Computed values

Task: estimate the N12 result for AgCuIn2Te4 (space group I-42m).
Answer: unit-cell volume 506.3 Å³ and number of atoms in the cell 16

Q: What does HSE give for InAl4N2As3 (space group I-4m2)?
A: The unit-cell volume (Z = 2) is 352.4 Å³.

Q: What does MACE-MPA-0 (machine-learned potential) give for Zn4SnGeO8 (space group C2/m)?
A: The unit cell volume (56 atoms) is 649.6 Å³.

Task: estimate the r²SCAN result for M-erbium tantalate.
Answer: volume of the conventional unit cell (Z = 4) 287.0 Å³

Task: estimate the DFT-LDA result for Ga3NPAs (space group Imm2).
Answer: unit-cell volume (Z = 2) 209.4 Å³

Task: estimate the GGA-PBEsol result for Li3Ru3PdO8 (space group R-3m).
Answer: cell volume (hexagonal axes) 448.5 Å³, number of formula units Z 3 and volume per atom 9.966 Å³

Q: What does GGA-PBE give for ordered GaAl0.5In0.5O3 (space group R3)?
A: The cell volume (hexagonal axes, 30 atoms) is 311.0 Å³.

Task: estimate the PET-OMAD-S (machine-learned potential) result for TeMoO6 (space group P4mm).
Answer: conventional cell volume 114.4 Å³ and number of atoms in the cell 8

Q: What does r²SCAN give for Nb2TaVSn4Sb4 (space group I4mm)?
A: The unit cell volume (Z = 2) is 517.7 Å³.

Task: estimate the vdW-DF-cx result for BaLa2In2S7 (space group Pbam).
Answer: cell volume V 573.1 Å³ and number of formula units Z 2

Q: What does r²SCAN give for IrPd7Pt4 (space group P-3m1)?
A: The unit cell volume is 179.4 Å³ and the number of formula units Z is 1.

Task: estimate the GGA-PBE result for Fe9Rh3Si4 (space group P-43m).
Answer: unit cell volume (Z = 1) 189.6 Å³

Q: What does SOGGA11 give for Sc2GeSe (space group Cmcm)?
A: The cell volume V is 325.1 Å³, the number of atoms in the cell is 16 and the volume per atom is 20.32 Å³.

Q: What does PBEsol+D3(BJ)-ATM give for In2Al2PAs3 (space group P-4m2)?
A: The unit-cell volume is 192.7 Å³ and the number of formula units Z is 1.

Q: What does MACE-MPA-0+D3(BJ) (machine-learned potential) give for La4HF3Cl8 (space group Imm2)?
A: The volume of the unit cell is 752.1 Å³, the number of atoms in the cell is 32 and the volume per atom is 23.50 Å³.

Task: estimate the GGA-PBEsol result for Al3NAs2 (space group P-3m1).
Answer: unit cell volume (Z = 1) 87.41 Å³

Q: What does r2SCAN+rVV10 give for Cs5KAsI3 (space group C2/m)?
A: The cell volume V is 1999 Å³ and the number of atoms in the cell is 40.

Task: estimate the N12 result for Ta2Ni (space group Fmmm).
Answer: volume of the conventional unit cell 181.9 Å³ and number of formula units Z 4

Q: What does r²SCAN give for HfMnO4 (space group P2/c) (remark: not the ground state)?
A: The unit cell volume (Z = 2) is 122.4 Å³.

Task: estimate the MS0 result for Ba3OS2 (space group P-3m1).
Answer: unit cell volume (6 atoms) 172.4 Å³

Q: What does MACE-MPA-0 (machine-learned potential) give for Ti3TaIn2 (space group P-3m1)?
A: The cell volume V (Z = 1) is 109.4 Å³.

Task: estimate the GGA-PBEsol result for ZrWN2 (space group P-6m2).
Answer: volume of the conventional unit cell 50.14 Å³ and number of atoms in the cell 4

Q: What does r²SCAN give for copper manganese arsenide (space group Amm2)?
A: The unit cell volume (18 atoms) is 299.3 Å³ and the volume per atom is 16.63 Å³.

Q: What does PBE+U give for Ba3PbTi4O12 (space group I4mm) (remark: doubtful: it relaxed to a cell whose proportions differ from the given one's by over 8%)?
A: The unit cell volume (40 atoms) is 529.5 Å³ and the volume per atom is 13.24 Å³.